Computed values

| compound | theory | remark | ion-relaxed inverse interfacial capacitance C$_i$⁻¹ [m²/F] | EOT increase with ions allowed to relax [Å] |
|---|---|---|---|---|
| ZrSiO$_4$(110) deposited on RuO$_2$(100) | r²SCAN+rVV10 | an idealized interface; this method failed its lab check | 0.5 | 0.2 |
| YF$_3$(010) deposited on TiC(100) | r²SCAN+rVV10 | an idealized interface; this method failed its lab check | 1.5 | 0.5 |
| Pnma SrZrO3(001) on Pm-3m NiAl(110) | r²SCAN+rVV10 | it rests on a soft mode; an idealized interface; this method failed its lab check | 1.2 | 0.4 |